First-principles data

With r2SCAN, we obtain for Mg5(BO3)3F (space group Pnma, orthorhombic) a valence-band separation Ev1 − Ev2 of 0.00 eV.
With r²SCAN+rVV10, we obtain for strontium silver nitride (Sr2AgN) (space group R3m, rhombohedral) a valence-band separation Ev1 − Ev2 of 0.59 eV.
With r²SCAN+rVV10, we obtain for Ag2CuTaTe4 (space group P-42m) a valence-band separation Ev1 − Ev2 of 0.05 eV.
Calculations on Lu4O4Se3 (space group Amm2, orthorhombic) with r2SCAN yield a valence-band separation Ev1 − Ev2 of 0.37 eV.
With r²SCAN+rVV10, we obtain for ordered Cs0.5Rb0.5CaSb (space group P4mm, tetragonal) a valence-band separation Ev1 − Ev2 of 0.00 eV.
With r2SCAN, we obtain for CsTlTeF6 (space group P3, trigonal) a valence-band separation Ev1 − Ev2 of 1.75 eV.
Calculations on francium tin arsenide (FrSnAs) (space group P63mc, hexagonal) with r²SCAN+rVV10 yield a valence-band separation Ev1 − Ev2 of 0.99 eV.
With r²SCAN+rVV10, we obtain for PtC10N2H10Cl4 (space group C2/m, monoclinic) a valence-band separation Ev1 − Ev2 of 0.00 eV.